NiSbTe (P21/c) was studied in r2SCAN, where its reflectance (450 nm) equals 57 %, its reflectance (550 nm) equals 57 %, its reflectance (633 nm) equals 56 % and its reflectance (650 nm) equals 56 %.
Au4 Ba2 Ga3 Zn1 (P-4m2, no. 115) was studied in r2SCAN, where its reflectance (450 nm) equals 65 %, its reflectance (550 nm) equals 65 %, its reflectance (633 nm) equals 66 % and its reflectance (650 nm) equals 65 %.
ordered Mg1.5Zn4.5Al (Immm, no. 71) was studied in r2SCAN, where its reflectance (450 nm) equals 79 %, its reflectance (550 nm) equals 78 %, its reflectance (633 nm) equals 72 % and its reflectance (650 nm) equals 71 %.
Sb1 Ti3 (Pm-3n, no. 223) was studied in r2SCAN, where its reflectance (450 nm) equals 48 %, its reflectance (550 nm) equals 57 %, its reflectance (633 nm) equals 59 % and its reflectance (650 nm) equals 59 %.
Within r2SCAN, SrPd2Ag10 (Fmmm) is found to have a reflectance (450 nm) of 54 %, a reflectance (550 nm) of 66 %, a reflectance (633 nm) of 74 % and a reflectance (650 nm) of 75 %.
Ni2 Pt1 (Cmcm, no. 63) was studied in r2SCAN, where its reflectance (450 nm) equals 68 %, its reflectance (550 nm) equals 67 %, its reflectance (633 nm) equals 70 % and its reflectance (650 nm) equals 70 %.
Heusler ScPt2Al was studied in r2SCAN, where its reflectance (450 nm) equals 28 %, its reflectance (550 nm) equals 50 %, its reflectance (633 nm) equals 77 % and its reflectance (650 nm) equals 80 %.
Ag2 Al1 Ba1 (R-3m, no. 166) was studied in r2SCAN, where its reflectance (450 nm) equals 42 %, its reflectance (550 nm) equals 66 %, its reflectance (633 nm) equals 70 % and its reflectance (650 nm) equals 69 %.
Sb2 Sc3 Te1 (P63/mmc, no. 194) was studied in r²SCAN+rVV10, where its reflectance (450 nm) equals 41 %, its reflectance (550 nm) equals 39 %, its reflectance (633 nm) equals 36 % and its reflectance (650 nm) equals 35 %.
Zr2Rh3Au (P-3m1) was studied in r2SCAN, where its reflectance (450 nm) equals 48 %, its reflectance (550 nm) equals 55 %, its reflectance (633 nm) equals 54 % and its reflectance (650 nm) equals 54 %.
As1 Ba1 P1 Rh2 (Cmcm, no. 63) was studied in r2SCAN, where its reflectance (450 nm) equals 35 %, its reflectance (550 nm) equals 37 %, its reflectance (633 nm) equals 40 % and its reflectance (650 nm) equals 42 %.
Within r2SCAN, ordered Mg0.1875Zn0.8125 (Amm2, no. 38) is found to have a reflectance (450 nm) of 83 %, a reflectance (550 nm) of 86 %, a reflectance (633 nm) of 91 % and a reflectance (650 nm) of 91 %.
Within r2SCAN, Sr3Cu2In7 (R-3m) is found to have a reflectance (450 nm) of 60 %, a reflectance (550 nm) of 64 %, a reflectance (633 nm) of 66 % and a reflectance (650 nm) of 67 %.
Within r2SCAN, In1 La2 Rh1 Zn1 (P21/m, no. 11) is found to have a reflectance (450 nm) of 51 %, a reflectance (550 nm) of 53 %, a reflectance (633 nm) of 53 % and a reflectance (650 nm) of 53 %.
Within r2SCAN, Ir2 Mg1 Rh1 Sn2 Y3 (Amm2, no. 38) is found to have a reflectance (450 nm) of 51 %, a reflectance (550 nm) of 48 %, a reflectance (633 nm) of 48 % and a reflectance (650 nm) of 50 %.
Rh2 Y1 Zr2 (I4/mmm, no. 139) was studied in r2SCAN, where its reflectance (450 nm) equals 46 %, its reflectance (550 nm) equals 51 %, its reflectance (633 nm) equals 51 % and its reflectance (650 nm) equals 51 %.
Ca1 P4 Ru6 (P-6m2, no. 187) was studied in r2SCAN, where its reflectance (450 nm) equals 47 %, its reflectance (550 nm) equals 51 %, its reflectance (633 nm) equals 50 % and its reflectance (650 nm) equals 50 %.
Ti6PtSb2 (P-62m) was studied in r2SCAN, where its reflectance (450 nm) equals 49 %, its reflectance (550 nm) equals 51 %, its reflectance (633 nm) equals 57 % and its reflectance (650 nm) equals 58 %.
Al16 Co3 Y4 (P4/mmm, no. 123) was studied in r2SCAN, where its reflectance (450 nm) equals 53 %, its reflectance (550 nm) equals 54 %, its reflectance (633 nm) equals 53 % and its reflectance (650 nm) equals 52 %.
Within r²SCAN+rVV10, FrPtP (P21/c) is found to have a reflectance (450 nm) of 34 %, a reflectance (550 nm) of 37 %, a reflectance (633 nm) of 37 % and a reflectance (650 nm) of 37 %.
La3PdC (C2/m) was studied in r2SCAN, where its reflectance (450 nm) equals 46 %, its reflectance (550 nm) equals 49 %, its reflectance (633 nm) equals 51 % and its reflectance (650 nm) equals 51 %.
Within r2SCAN, orthorhombic URe2 is found to have a reflectance (450 nm) of 61 %, a reflectance (550 nm) of 64 %, a reflectance (633 nm) of 64 % and a reflectance (650 nm) of 65 %.
Within r2SCAN, Ge1 Mg2 (P-62m, no. 189) is found to have a reflectance (450 nm) of 63 %, a reflectance (550 nm) of 58 %, a reflectance (633 nm) of 54 % and a reflectance (650 nm) of 54 %.
Within r2SCAN, Ca2Pd6B (P4/mmm) is found to have a reflectance (450 nm) of 53 %, a reflectance (550 nm) of 54 %, a reflectance (633 nm) of 55 % and a reflectance (650 nm) of 56 %.
MnIrPdAl (I-4m2) was studied in r2SCAN, where its reflectance (450 nm) equals 57 %, its reflectance (550 nm) equals 59 %, its reflectance (633 nm) equals 60 % and its reflectance (650 nm) equals 60 %.
Within r2SCAN, Ca2 Pt3 Sb1 (R-3m, no. 166) is found to have a reflectance (450 nm) of 58 %, a reflectance (550 nm) of 61 %, a reflectance (633 nm) of 65 % and a reflectance (650 nm) of 65 %.
Within r2SCAN, Gd2 Hf1 N3 (P-3m1, no. 164) is found to have a reflectance (450 nm) of 21 %, a reflectance (550 nm) of 10 %, a reflectance (633 nm) of 9 % and a reflectance (650 nm) of 15 %.
Co2PdSe6 (C2/m) was studied in r²SCAN+rVV10, where its reflectance (450 nm) equals 53 %, its reflectance (550 nm) equals 51 %, its reflectance (633 nm) equals 49 % and its reflectance (650 nm) equals 49 %.
ZnAl (Cm) was studied in r2SCAN, where its reflectance (450 nm) equals 86 %, its reflectance (550 nm) equals 79 %, its reflectance (633 nm) equals 73 % and its reflectance (650 nm) equals 74 %.
Ge2 Mg1 Rh5 Y2 (P4/mbm, no. 127) was studied in r2SCAN, where its reflectance (450 nm) equals 40 %, its reflectance (550 nm) equals 54 %, its reflectance (633 nm) equals 59 % and its reflectance (650 nm) equals 59 %.
Zr3Ir2PdZn3 (P-62m) was studied in r2SCAN, where its reflectance (450 nm) equals 53 %, its reflectance (550 nm) equals 52 %, its reflectance (633 nm) equals 48 % and its reflectance (650 nm) equals 49 %.
Ir2 Sn1 Ti1 (I4/mmm, no. 139) was studied in r2SCAN, where its reflectance (450 nm) equals 56 %, its reflectance (550 nm) equals 52 %, its reflectance (633 nm) equals 51 % and its reflectance (650 nm) equals 51 %.